DFT results

tetragonal Au$_{4}$Cu$_{2}$Ga (I4/mmm, no. 139) | r²SCAN | enthalpy of formation -0.1 eV/atom
hexagonal SrPtSb (P-6m2, no. 187) | r2SCAN+rVV10 | enthalpy of formation -1.1 eV/atom
orthorhombic TlCuInF$_{6}$ (Imma, no. 74) | HSE | maximum magnitude of the atomic-sphere moment μ(Cu) 0.83 μ_B
orthorhombic Lu$_{2}$TiO$_{5}$(0 0 1) surface (Pnma, no. 62), O-terminated, with Lu beneath | r²SCAN | O surface-atom displacement along the outward normal, referenced to the slab center -0.05 Å
monoclinic Li$_{4}$FeIrO$_{6}$ (C2, no. 5) | r2SCAN+U | absolute local spin moment on Fe including SOC 3.93 μ_B | absolute local spin moment on Ir including SOC 0.70 μ_B
monoclinic MnCoZn$_{4}$ (C2/m, no. 12) | r²SCAN | electronic DOS at the Fermi energy 0.32 per eV per atom
hexagonal Sc$_{4}$C$_{2}$SbSe (P-6m2, no. 187) | r²SCAN | absorptive part of the interband relative permittivity at 3 eV 8.0 | absorptive part of the interband relative permittivity at 5 eV 8.7
Y$_{2}$MgSe$_{4}$ spinel(1 0 0) surface, terminated by half a layer of Mg, with Y$_{2}$Se$_{4}$ beneath, from the bulk band edges | r2SCAN+rVV10 | surface EA 3.9 eV
monoclinic Rb$_{2}$TlPaTe$_{4}$ (P2/m, no. 10) | r2SCAN+rVV10 | E above hull 1 meV atom⁻¹ | cohesive energy per atom 3.63 eV/atom | calculated density 5.85 g/cc | formation energy with SOC -1.016 eV/atom
Ca3Ga2Ge2 (C2/m) | r²SCAN | real relative permittivity (n² − k²) at 633 nm 4.8 | dielectric loss factor ε″ at 633 nm wavelength 17
Sr3CoRuO6 (C2/c) | r2SCAN+U | E above hull 0.0 meV atom⁻¹ | calculated density 5.78 g/cc
monoclinic SrF$_{3}$ (P2$_{1}$/m, no. 11) | r²SCAN | E above hull 48 meV atom⁻¹ | cohesive energy per atom 4.25 eV/atom | calculated density 4.30 g/cc
triclinic NaSO$_{4}$ (P-1, no. 2) | LDA | computed min. direct gap 4.203 eV
tetragonal Ca$_{2}$RhH$_{5}$ (I4mm, no. 107) | HSE | computed lowest direct bandgap 1.45 eV | bandgap calculated with spin–orbit coupling (SOC) 1.45 eV
orthorhombic YRhZn (Pnma, no. 62) | r²SCAN | computed bandgap energy 0.0 eV
tetragonal Mg$_{5}$Ag$_{3}$ (I4/mcm, no. 140) | r²SCAN | absorptive part of the interband relative permittivity at 3 eV 4.5 | absorptive part of the interband relative permittivity at 5 eV 1.0
Fe8SnSe18 (P21) | r2SCAN+rVV10 | magnetization M 0.0 μ_B/atom
monoclinic BaAl$_{2}$Sb$_{4}$ (C2/m, no. 12) | r2SCAN+rVV10 | shear modulus of elasticity 17 GPa | Young modulus 41 GPa
RuPSe (P21/c) | r²SCAN | rms vibrational amplitude of Ru in the a direction at 298 K 0.050 Å | rms vibrational amplitude of Ru in the b direction at 298 K 0.049 Å | r.m.s. amplitude of thermal vibration of Ru along the c-axis at T = 298 K 0.049 Å | rms vibrational amplitude of P in the a direction at 298 K 0.062 Å | rms vibrational amplitude of P in the b direction at 298 K 0.059 Å | r.m.s. amplitude of thermal vibration of P along the c-axis at T = 298 K 0.062 Å
rhombohedral BeHg$_{2}$ZnTe$_{4}$ (R3m, no. 160), -1.2% equibiaxial strain in (10-10) | r²SCAN | average volume per atom 30 Å³ per atom
Ag2HgI4 (P-42m), I vacancy, in equilibrium with the phases into which the crystal would decompose | r2SCAN+rVV10 with HSE06 band edges | defect formation energy of the +1 charge state for E$_{F}$ at the valence band edge 0.15 eV | defect formation energy of the 0 charge state for E$_{F}$ at the valence band edge 2.01 eV | defect formation energy of the -1 charge state for E$_{F}$ at the valence band edge 2.07 eV
tetragonal Y$_{4}$Mg$_{3}$Ir (P4/mmm, no. 123) | r²SCAN | computed bandgap energy 0.0 eV
Rb2CeCuF8 (P-1) | r2SCAN+U | E above hull 53 meV atom⁻¹ | calculated density 4.44 g/cc
tetragonal Cs$_{4}$Li$_{3}$MgSbTe$_{3}$ (P4/nmm, no. 129) | HSE06+D3 | magnetization M 0.0 μ_B/atom